Simulation summary

GFN1-xTB (tight binding) gives Zr₂SSe₃ [P3m1, trigonal] (remark: doubtful: it relaxed to a cell whose proportions differ from the given one's by over 8%) a unit cell volume (6 atoms) of 142.2 Å³.
DFT (PBEsol) gives CsTeSe3 [P21/c] a unit cell volume of 647.8 Å³, a number of atoms in the cell of 20 and a volume per atom of 32.39 Å³.
r2SCAN meta-GGA predicts that MgCoN [P6̄m2, hexagonal] has a unit cell volume (3 atoms) of 41.49 Å³.
HSE06 hybrid DFT predicts that SrHfGe₂O₆ [F4̄3m, cubic] has a unit cell volume (40 atoms) of 481.3 Å³.
SevenNet-0 (machine-learned potential) predicts that YZnAsO [R3̄m, rhombohedral] has a unit cell volume (hexagonal axes, 24 atoms) of 428.0 Å³.
r2SCAN meta-GGA predicts that In2Ge2O7 [P21/c] has a unit cell volume of 282.5 Å³ and a number of formula units Z of 2.
r²SCAN+U gives Ca₂NiIrO₆ [C2/m, monoclinic] a unit cell volume (20 atoms) of 228.6 Å³ and a volume per atom of 11.43 Å³.
DFT (PBE) predicts that ZnTe [F4̄3m, cubic] has a unit cell volume (Z = 4) of 236.0 Å³.
r2SCAN meta-GGA predicts that Ag₂TaNbS₄ [R3m, rhombohedral] has a unit cell volume (hexagonal axes, 24 atoms) of 446.4 Å³.
PET-MAD-S 1.6 (machine-learned potential) predicts that Rb4PF [P-6m2] has a unit cell volume (6 atoms) of 199.9 Å³.
SevenNet-l3i5 (machine-learned potential) predicts that Sc₄PO₄Cl [C2/m, monoclinic] has a unit cell volume (Z = 2) of 330.9 Å³.
PBE+U predicts that CaNi2SiO6 [Cc] has a unit cell volume of 455.2 Å³ and a number of atoms in the cell of 40.